Computed values

Crystal & Symmetry & Theory & Remark & Result \\
\hline
cubic K2LiAlF6 & Fm-3m & r2SCAN meta-GGA & - & conventional cell volume 477.2 Å³; number of formula units Z 4 \\
copper cadmium zinc oxide (Cu$_{32}$Cd$_{15}$ZnO$_{64}$) & #82 & r2SCAN+U & - & conventional cell volume 2374 Å³; number of formula units Z 2 \\
lead magnesium selenide (Pb$_2$Mg$_5$Se$_7$) & #166 & r2SCAN+rVV10 & - & conventional cell volume (hexagonal axes, Z = 3) 953.0 Å³; volume per atom 22.69 Å³ \\
zinc-blende SiGe & - & DFT (PBEsol) & - & conventional cell volume 174.9 Å³; number of atoms in the cell 8 \\
strontium zinc nitride (Sr$_2$ZnN$_2$) & #139 & r2SCAN meta-GGA & - & conventional cell volume (10 atoms) 189.6 Å³ \\
InSbSeTe$_2$ & #12 & PET-MAD-S 1.6+D3(BJ) (machine-learned potential) & - & conventional cell volume 597.2 Å³; number of atoms in the cell 20 \\
HfIr3 & Pm-3m & PET-OMat-S (machine-learned potential) & - & conventional cell volume 62.35 Å³; number of formula units Z 1 \\
Mg3Y3PtSi2 & P-62m & r2SCAN meta-GGA & - & conventional cell volume 192.3 Å³; number of formula units Z 1; volume per atom 21.36 Å³ \\
LaNbO$_4$ (lanthanum orthoniobate) & #36 & DFT (PBEsol) & - & conventional cell volume 321.9 Å³; number of atoms in the cell 24; volume per atom 13.41 Å³ \\
Ga$_3$PAs$_2$ & #119 & r2SCANh & - & conventional cell volume (12 atoms) 261.0 Å³ \\
lithium silver sulfide (LiAgS) & #131 & PBEsol+D3 & - & conventional cell volume (6 atoms) 102.4 Å³ \\
Zr$_7$HfO$_{12}$S$_4$ & #4 & r2SCAN meta-GGA & - & conventional cell volume 612.5 Å³; number of atoms in the cell 48 \\
cesium hafnium sulfide (Cs$_2$HfS$_3$) & #63 & r2SCAN+rVV10 & - & conventional cell volume (24 atoms) 786.0 Å³; volume per atom 32.75 Å³ \\
tantalum vanadium manganese silicide (Ta$_3$V$_6$MnSi$_2$) & #156 & r2SCAN meta-GGA & - & conventional cell volume (12 atoms) 172.2 Å³ \\
SnZn$_2$GeP$_4$ & #82 & r2SCAN meta-GGA & - & conventional cell volume 339.7 Å³; number of formula units Z 2; volume per atom 21.23 Å³ \\
half-Heusler NiScSb & #216 & r2SCAN meta-GGA & - & conventional cell volume 224.4 Å³; number of atoms in the cell 12; volume per atom 18.70 Å³ \\
magnesium palladium antimonide (Mg$_2$Pd$_3$Sb) & #164 & OFR2 & - & conventional cell volume (6 atoms) 97.82 Å³; volume per atom 16.30 Å³ \\
lithium zinc silicide (Li$_6$ZnSi$_3$) & #187 & r2SCAN+rVV10 & - & conventional cell volume (Z = 1) 160.7 Å³ \\
potassium tin vanadium selenide (KSnVSe$_4$) & #6 & r2SCAN+rVV10 & - & conventional cell volume 195.0 Å³; number of atoms in the cell 7 \\
Cr$_3$PtAu$_4$ intermetallic & #65 & HSE06 hybrid DFT & not the ground state & conventional cell volume (16 atoms) 270.1 Å³ \\
Mg$_2$Na$_3$SbSe$_6$ & #12 & r2SCAN meta-GGA & - & conventional cell volume 559.2 Å³; number of atoms in the cell 24; volume per atom 23.30 Å³ \\
strontium palladium gold antimonide (Sr$_2$Pd$_6$AuSb) & #12 & r2SCAN meta-GGA & - & conventional cell volume 438.0 Å³; number of formula units Z 2 \\
barium lutetium gallium oxide (Ba$_2$LuGa$_3$O$_8$) & #123 & r2SCAN+rVV10 & - & conventional cell volume (Z = 1) 176.5 Å³ \\
HfO$_2$ (hafnium(IV) oxide) & #62 & r2SCAN meta-GGA & - & conventional cell volume 133.1 Å³; number of formula units Z 4 \\